Calculated properties

Rb3NaAuICl2 in Pm by r2SCAN+D3(BJ)-ATM → unit cell volume 289.9 Å³, number of formula units Z 1, volume per atom 36.24 Å³
Zr2VGe3Sb3 in P4/nmm by r2SCAN → unit cell volume (18 atoms) 358.2 Å³
ε-Ag3Sn by MS-B86bl → unit cell volume 148.5 Å³, number of atoms in the cell 8
Ca2CuVF10 in P-1 by PBE+U → unit cell volume (14 atoms) 224.1 Å³
HfTaOs6B in P4/mmm by r2SCAN → unit cell volume 257.6 Å³, number of atoms in the cell 18
Sc4CSe3 in Cmmm by LDA → unit cell volume 279.9 Å³, number of formula units Z 2
GeVCSn in P3m1 by PBEsol → unit cell volume (8 atoms) 143.9 Å³
InGa4Al3As8 in R3m by HSE06 → unit cell volume (hexagonal axes) 1133 Å³, number of formula units Z 3
MgZnO2 in P3m1 by PET-OMAD-S (machine-learned potential) → unit cell volume 47.44 Å³, number of formula units Z 1, volume per atom 11.86 Å³
Ta2CrN3 in Immm by SevenNet-l3i5 (machine-learned potential) → unit cell volume 122.7 Å³, number of formula units Z 2
Ag4TiGeS6 in P1 by r2SCAN0 → unit cell volume 269.8 Å³, number of formula units Z 1
RbNa2Ag3P2 in R-3m by r2SCAN → unit cell volume (hexagonal axes, Z = 3) 571.5 Å³
Ba3Mg2Bi3 in P-4m2 by PET-OMAD-S (machine-learned potential) → unit cell volume (8 atoms) 302.2 Å³, volume per atom 37.77 Å³
In7N2P3As2 in Imm2 by PET-OMat-S (machine-learned potential) → unit cell volume (28 atoms) 668.0 Å³, volume per atom 23.86 Å³
Sr15Cu8InIr8O48 in P1 by r2SCAN+U → unit cell volume (80 atoms) 982.4 Å³, volume per atom 12.28 Å³
Au3Zn4 in R-3m by r2SCAN → unit cell volume (hexagonal axes) 350.5 Å³, number of formula units Z 3, volume per atom 16.69 Å³
Cd3SeTe2 in Immm by PET-OMat-S (machine-learned potential) → unit cell volume 325.9 Å³, number of formula units Z 2, volume per atom 27.16 Å³
LiNi2P2 in Fmmm by SOGGA11 → unit cell volume (20 atoms) 265.6 Å³
hcp Ho in P63/mmc by BEEF-vdW → unit cell volume 62.44 Å³, number of atoms in the cell 2
Cs2PdF4 in I4/mmm by PBEsol → unit cell volume 277.4 Å³, number of formula units Z 2
C11b CuZr2 by PBEsol → unit cell volume 112.2 Å³, number of formula units Z 2
VGaF6 in R-3 by r2SCAN → unit cell volume (hexagonal axes, Z = 3) 287.9 Å³
AgAs2Br in P3m1 by r2SCAN+rVV10 → unit cell volume 97.56 Å³, number of atoms in the cell 4
ScLiF4 in R-3m by PET-MAD-S 1.6+D3(BJ) (machine-learned potential) → unit cell volume (hexagonal axes) 194.8 Å³, number of formula units Z 3
Ca4Co3Ir3Pb2 in R-3m by PBEsol → unit cell volume (hexagonal axes, Z = 3) 671.8 Å³
MgRhIn2 in Cmcm by r2SCAN → unit cell volume 320.6 Å³, number of atoms in the cell 16
Cs2US2Br4 in C2/m by r2SCAN+rVV10 → unit cell volume (Z = 2) 612.4 Å³
Ba2OBrI in C2/m by PBEsol → unit cell volume 744.6 Å³, number of formula units Z 4
LaY5Ir2O14 in C2/m by PBEsol → unit cell volume (44 atoms) 562.4 Å³, volume per atom 12.78 Å³
wurtzite GaAs in P63mc by SCAN → unit cell volume 91.29 Å³, number of formula units Z 2, volume per atom 22.82 Å³
Ir3Mg4 in R-3m by PET-OMat-S (machine-learned potential) (remark: doubtful: it relaxed to a cell whose proportions differ from the given one's by over 8%) → unit cell volume (hexagonal axes) 360.0 Å³, number of atoms in the cell 21
Pd2RhIn3 in P-3m1 by HSE12s → unit cell volume (Z = 1) 102.1 Å³